DFT results

Li4Ni2(HPO4)3(PO4) [P1, #1] by r2SCAN+U => average net Bader charge per Li atom 0.91 e, average net Bader charge per Ni atom 1.52 e, average net Bader charge per H atom 0.65 e, average net Bader charge per P atom 3.88 e, average net Bader charge per O atom -1.51 e
Ge8Te7Se [R3m] by r2SCAN+rVV10 => phonon free energy Fph(50 K) 19 meV/atom, phonon free energy Fph(100 K) 12 meV/atom, phonon free energy Fph(200 K) -16 meV/atom, phonon free energy Fph(298 K) -56 meV/atom, phonon free energy Fph(600 K) -224 meV/atom, phonon free energy Fph(1000 K) -505 meV/atom
Na2Cu(OH)4 [Pna21] by r2SCAN+U => mean Bader basin volume V_Bader of Na 8.0 Å³, mean Bader basin volume V_Bader of Cu 10.5 Å³, mean Bader basin volume V_Bader of O 15.6 Å³, mean Bader basin volume V_Bader of H 2.4 Å³
pirquitasite (AZTS) [I-4, #82], Sn vacancy defect, at the chemical potential limit most favorable to the defect by r2SCAN with HSE06 band edges => formation energy at the VBM for charge state +2 1.03 eV, formation energy at the VBM for charge state +1 1.94 eV, formation energy at the VBM for charge state -1 3.44 eV, formation energy at the VBM for charge state -2 4.68 eV
ZrAuIn [F-43m, #216] by DFT-HSE06 => computed bandgap energy 0.69 eV
Zr4GaN2 [Cmcm, #63] by DFT-r2SCAN => average net Bader charge per Zr atom 1.42 e, average net Bader charge per Ga atom -1.74 e, average net Bader charge per N atom -1.97 e
YPtSb [F-43m], As on Sb's site, in the growth that favours it most by r2SCAN with HSE06 band edges => formation energy at the VBM for charge state 0 0.40 eV
BaFe3As3 [P2_1/m, #11] by DFT-r2SCAN => distance between the nearest iron and arsenic atoms 2.34 angstrom, shortest Fe–Fe distance 2.47 angstrom, distance between the nearest barium and arsenic atoms 3.38 angstrom